Crystal; Symmetry; Theory; Result
HfZrS4; Pmmn; r2SCAN; "cell volume 246.7 Å³; number of formula units Z 2"
NaLaO2; I41/amd; PBEsol+U; "unit cell volume 258.2 Å³; number of formula units Z 4"
GaAlInB2N5; Cm; PBEsol; "volume of the unit cell (20 atoms) 187.7 Å³; volume per atom 9.384 Å³"
Li3Ga2O3(BO3); Cmc21; r2SCAN+rVV10; "unit cell volume 481.0 Å³; number of atoms in the cell 48"
Y2CO; R-3m; PBEsol; cell volume V (hexagonal axes, 12 atoms) 178.6 Å³
Zn2BeF6; P-31m; r2SCAN+rVV10; "volume of the conventional unit cell 85.95 Å³; number of formula units Z 1"
MnAu3(IO3)6; P-1; r2SCAN; volume of the unit cell (28 atoms) 450.8 Å³
InAl2As3; P3m1; PBE; cell volume (Z = 1) 152.4 Å³
post-perovskite CaPtO3; -; r2SCAN0; unit cell volume (20 atoms) 223.4 Å³
Pb2PtTeO6; R3; r2SCAN+rVV10; volume of the conventional unit cell (hexagonal axes, Z = 3) 414.0 Å³
Cs4H2FBr; Pmmm; PET-MAD-S 1.6 (machine-learned potential); "volume of the conventional unit cell 288.2 Å³; number of formula units Z 1"
LaTiAs2; R-3m; rev-vdW-DF2; "cell volume (hexagonal axes) 272.9 Å³; number of formula units Z 3; volume per atom 22.74 Å³"